Calculated properties

Within a learned potential, which relaxed it where DFT didn't, MgPd3In (space group I4mm, No. 107) is found to have a volume, as a learned potential alone relaxes it of 15.81 Å³ per atom, a formation energy, as a learned potential alone relaxes it of -0.614 eV per atom and an energy above rivals, as a learned potential alone relaxes it of 78 meV per atom.
Within a learned potential, which relaxed it where DFT didn't, TaBe4C3 (space group R-3m) is found to have a volume, as a learned potential alone relaxes it of 7.84 Å³ per atom, a formation energy, as a learned potential alone relaxes it of -0.386 eV per atom and an energy above rivals, as a learned potential alone relaxes it of 61 meV per atom.
Within the learned potential PET-MAD, at its own relaxed structure and not DFT's, K2NaAuTe (space group P4/nmm, No. 129) is found to have a volume, as a learned potential alone relaxes it of 34.81 Å³ per atom, a formation energy, as a learned potential alone relaxes it of -0.810 eV per atom and an energy above rivals, as a learned potential alone relaxes it of 79 meV per atom.
Ba3La2Fe3O12 (space group R3, No. 146) was studied in a learned potential, which relaxed it where DFT didn't, where its volume, as a learned potential alone relaxes it equals 13.24 Å³ per atom, its formation energy, as a learned potential alone relaxes it equals -2.566 eV per atom and its energy above rivals, as a learned potential alone relaxes it equals 78 meV per atom.
Within the learned potential PET-OMATPES, at its own relaxed structure and not DFT's, gamma-Fe2SiO4 (space group Fd-3m, No. 227) is found to have a volume, as a learned potential alone relaxes it of 9.80 Å³ per atom, a formation energy, as a learned potential alone relaxes it of -2.022 eV per atom and an energy above rivals, as a learned potential alone relaxes it of 20 meV per atom.
CaAl3C3 (space group R3m, No. 160) was studied in a learned potential, which relaxed it where DFT didn't, where its volume, as a learned potential alone relaxes it equals 12.66 Å³ per atom, its formation energy, as a learned potential alone relaxes it equals -0.131 eV per atom and its energy above rivals, as a learned potential alone relaxes it equals 208 meV per atom.
Within a learned potential, which relaxed it where DFT didn't, Hf6PtCd (space group Pm-3, No. 200) is found to have a volume, as a learned potential alone relaxes it of 20.23 Å³ per atom, a formation energy, as a learned potential alone relaxes it of -0.233 eV per atom and an energy above rivals, as a learned potential alone relaxes it of 97 meV per atom.
Ca3HgTe (space group P4/nmm, No. 129) was studied in a learned potential, which relaxed it where DFT didn't, where its volume, as a learned potential alone relaxes it equals 31.60 Å³ per atom, its formation energy, as a learned potential alone relaxes it equals -0.913 eV per atom and its energy above rivals, as a learned potential alone relaxes it equals 114 meV per atom.